Calculated properties

Q: What does PBEsol give for intermetallic ThBi (No. 74)?
A: The unit cell volume is 470.8 Å³, the number of formula units Z is 8 and the volume per atom is 29.43 Å³.

Task: estimate the r2SCAN+U result for NiV2O5 (C2/c).
Answer: unit cell volume 382.1 Å³ and number of atoms in the cell 32

Q: What does r2SCAN give for intermetallic RhCuAl2 (No. 99)?
A: The unit cell volume is 54.26 Å³, the number of formula units Z is 1 and the volume per atom is 13.57 Å³.

Task: estimate the r2SCAN+U result for GaCrF6 (Imma).
Answer: unit cell volume 517.8 Å³, number of atoms in the cell 32 and volume per atom 16.18 Å³

Q: What does r2SCAN+rVV10 give for MoCo2B2 (I4/mmm)?
A: The unit cell volume is 91.41 Å³ and the number of formula units Z is 2.

Q: What does r2SCAN+rVV10 give for uranyl metaborate (No. 15)?
A: The unit cell volume (Z = 4) is 447.8 Å³ and the volume per atom is 12.44 Å³.

Task: estimate the PBE+D3(BJ) result for tungsten trisulphide (No. 129).
Answer: unit cell volume 227.1 Å³ and number of formula units Z 2

Q: What does BLYP give for SrSn2Se4 (Fdd2) (remark: it relaxed far from the starting structure)?
A: The unit cell volume is 7784 Å³ and the number of atoms in the cell is 224.

Task: estimate the rVV10 result for aluminum nitride (Al5N4) (No. 166).
Answer: unit cell volume (hexagonal axes, Z = 3) 254.9 Å³

Task: estimate the WC result for strontium lanthanum tin oxide (SrLa2SnO6) (No. 148).
Answer: unit cell volume (hexagonal axes) 471.1 Å³ and number of atoms in the cell 30

Task: estimate the r2SCAN+rVV10 result for DyHI2 (No. 194).
Answer: unit cell volume 211.9 Å³ and number of formula units Z 2

Task: estimate the PBEsol result for intermetallic Ca4RhGa3 (No. 25).
Answer: unit cell volume (8 atoms) 196.6 Å³

Q: What does HSE06 give for ordered TlIn16Se7.5S15.5 (No. 6)?
A: The unit cell volume (80 atoms) is 2509 Å³.

Task: estimate the LDA result for Cd6STe5 (No. 156).
Answer: unit cell volume (Z = 1) 372.2 Å³

Q: What does r2SCAN+rVV10 give for cesium sodium lead bromide (CsNa2Pb2Br7) (No. 139)?
A: The unit cell volume (24 atoms) is 823.0 Å³ and the volume per atom is 34.29 Å³.

Task: estimate the r2SCAN+D3(BJ) result for Zr3Se2Te4 (P-3m1).
Answer: unit cell volume 260.7 Å³ and number of formula units Z 1